Calculated properties

NiSrOS (Pmmm, No. 47) by DFT-PBE → volume of the unit cell 72.94 Å³, number of formula units Z 1, volume per atom 18.24 Å³
Hf$_2$SiO$_6$ (P-1, No. 2) by DFT-r2SCAN → unit-cell volume (Z = 2) 190.6 Å³, volume per atom 10.59 Å³
CdCaSi (P4/nmm, No. 129) by DFT (LDA) → unit cell volume 131.5 Å³, number of atoms in the cell 6, volume per atom 21.92 Å³
Cr$_2$Li$_2$O$_7$ (C2/m, No. 12) by r2SCAN+rVV10 → unit cell volume (Z = 2) 307.1 Å³, volume per atom 13.96 Å³
NbW$_3$Si$_2$C$_6$ (P3m1, No. 156) by DFT-r2SCAN → unit cell volume 146.2 Å³, number of atoms in the cell 12, volume per atom 12.19 Å³
AlInCaF$_6$ (P312, No. 149) by optPBE-vdW → unit-cell volume (Z = 1) 156.4 Å³
GeSi2N4 (R3m) by GFN1-xTB (tight binding) → unit cell volume (hexagonal axes, Z = 6) 396.8 Å³
Cd$_2$GeS$_4$ (I-4, No. 82) by DFT-r2SCAN → volume of the unit cell 335.0 Å³, number of formula units Z 2
GaIn$_2$Fe$_{13}$ (Amm2, No. 38) by DFT-r2SCAN → volume of the conventional unit cell 416.4 Å³, number of formula units Z 2, volume per atom 13.01 Å³
VCdCuO$_4$ (Cmcm, No. 63) by r2SCAN+U → unit cell volume (28 atoms) 351.1 Å³
ordered BSe$_{0.5}$S$_{0.5}$ (Cm, No. 8) by HSE06+D3 → unit cell volume (24 atoms) 350.6 Å³
Al$_2$Nb$_2$Si$_2$H (P1, No. 1) by DFT-r2SCAN → unit cell volume 95.27 Å³, number of formula units Z 1
Zn$_3$MgS$_2$Se$_2$ (Cmm2, No. 35) by MACE-MPA-0 (machine-learned potential) → volume of the unit cell 363.5 Å³, number of formula units Z 2
Ca4PtAu (P4/mmm) by DFT-r2SCAN → volume of the conventional unit cell (Z = 1) 176.2 Å³
LaPO$_4$ (P2$_1$/c, No. 14) by PET-OMATPES (a learned potential that was trained on r2SCAN), at its own relaxed structure and not DFT's → unit cell volume (24 atoms) 306.7 Å³
Bi$_4$AuPt$_2$ (Fd-3m, No. 227) by r2SCAN+rVV10 → volume of the unit cell 1553 Å³, number of atoms in the cell 56, volume per atom 27.74 Å³
Li$_2$VPO$_4$F$_2$ (C2, No. 5) by r2SCAN+U → unit cell volume (40 atoms) 392.8 Å³, volume per atom 9.820 Å³
CoMn$_2$Sb (Imm2, No. 44) by DFT-r2SCAN → unit cell volume 121.2 Å³, number of formula units Z 2, volume per atom 15.15 Å³
GaAlAg$_5$Ca (Cmcm, No. 63) by DFT-r2SCAN → unit cell volume 587.9 Å³, number of atoms in the cell 32
VTaSb$_4$ (Cm, No. 8) by DFT-r2SCAN → unit cell volume (Z = 2) 262.1 Å³
ordered Mg$_{0.5}$Zn$_{0.5}$Te (Pm, No. 6) by PET-MAD-S 1.6+D3(BJ) (machine-learned potential) → cell volume V (16 atoms) 487.3 Å³, volume per atom 30.46 Å³
YInCO (R-3m) by HSE12 → cell volume V (hexagonal axes) 371.2 Å³, number of formula units Z 6, volume per atom 15.47 Å³
TaNa$_2$AsO$_6$ (R-3, No. 148) by DFT-r2SCAN → cell volume (hexagonal axes, Z = 3) 316.4 Å³
CdPbTe2 (P3m1) by PBEsol+D3(BJ) → unit cell volume 154.1 Å³, number of atoms in the cell 4
PtCaP (P6$_3$/mmc, No. 194) by PET-OMat-S (machine-learned potential) → unit cell volume 121.8 Å³, number of atoms in the cell 6
L12 In$_3$Y by PET-OMat-S (machine-learned potential) → unit-cell volume (Z = 1) 101.3 Å³
ordered Mg$_{0.25}$Cd$_{0.5}$Zn$_{0.25}$Te (I-4, No. 82) by DFT-PBE → unit cell volume (16 atoms) 539.8 Å³, volume per atom 33.73 Å³
B2 FeCo (Pm-3m, No. 221) by DFT-PBE → unit cell volume (2 atoms) 22.94 Å³
Ga$_4$Ba$_3$O$_9$ (P-1, No. 2) by HSE06+D3 → unit-cell volume (32 atoms) 521.3 Å³
Ga$_2$Nb (Cmmm, No. 65) by DFT-r2SCAN → conventional cell volume (Z = 4) 193.4 Å³
oldhamite (CaS) by DFT-r2SCAN → conventional cell volume 184.8 Å³, number of atoms in the cell 8
ordered Cs$_{0.5}$Li$_{1.5}$Pt$_3$ (P-62m, No. 189) by DFT-r2SCAN → conventional cell volume 196.4 Å³, number of atoms in the cell 10, volume per atom 19.64 Å³